Formula & Space group & Case & Method & Remark & Result \\
\hline
orthorhombic In1 Mn1 S3 Sc1 & Pnma & - & DFT-r2SCAN & - & energy above hull 79 meV/atom; cohesive energy 4.42 eV/atom; density 4.05 g/cm³ \\
AuCu14Zn & Amm2 & neutral C interstitial, 48-atom cell, from the pure elements & DFT-HSE06 & doubtful: it includes the strain energy of another functional's geometry & formation energy 3.1 eV \\
monoclinic Ag1 La6 Ni3 & P2$_{1}$/m & - & DFT-r2SCAN & - & states at the Fermi level per eV per atom of its element (La 5d) 1.01; states at the Fermi level per eV per atom of its element (La 4f) 0.095; states at the Fermi level per eV per atom of its element (Ni 3d) 0.29; states at the Fermi level per eV per atom of its element (Ag 4d) 0.047 \\
ilmenite-type CdSnO$_{3}$ & - & -2.4% uniaxial strain along [1-100] & PET-MAD-S 1.6 (machine-learned potential) & - & energy relative to the unstrained cell 4.150 meV/atom; uniaxial stress, positive in tension -4.229 GPa \\
Al1 N1 & - & Si$_{Al}$-Hf$_{Al}$ pair & DFT-r2SCAN & - & lowest energy found relative to the nearest pair (charge +2, 4.37 Å apart) -0.12 eV \\
tetragonal O6 Si1 Ti2 & I-4 & - & r²SCAN+rVV10 & - & volume 13 Å³/atom \\
trigonal K3 Np1 O8 Ti2 & P-3m1 & - & r²SCAN+U & - & electrons per atom (filled shells, Ti 3d) 2.1; band centre from the valence band top (filled shells, Ti 3d) -3.07 eV; electrons per atom (filled shells, O 2p) 4.8; band centre from the valence band top (filled shells, O 2p) -2.70 eV \\
orthorhombic O4 Ti1 V2 & Cmmm & (201) face & r²SCAN+rVV10 & - & surface energy 1.3 J/m2 \\
cubic Au1 Ni4 Yb1 & F-43m & - & DFT-PBEsol & doubtful & net magnetic moment 0.2 μB/atom \\
triclinic Cl2 O11 Pu2 Te4 & P-1 & - & r²SCAN+U & - & mean Bader basin volume (Pu) 16.0 Å³; mean Bader basin volume (Te) 20.1 Å³; mean Bader basin volume (Cl) 32.6 Å³; mean Bader basin volume (O) 16.1 Å³ \\
Fm-3m NaF(100)/P6$_{3}$mc BeO(11-20) & - & - & r²SCAN+rVV10 & - & work of separation 1.05 J/m²; shortest distance across 1.81 Å; interface dipole -3.17 eV \\
amorphous Ge$_{26}$Se$_{37}$Si$_{18}$Te$_{19}$ & - & - & r²SCAN+rVV10 & a learned potential made the glass; this method failed its lab check; its conductivities tend to be low & Allen-Feldman thermal conductivity (600 K) 0.153 W/(m K) \\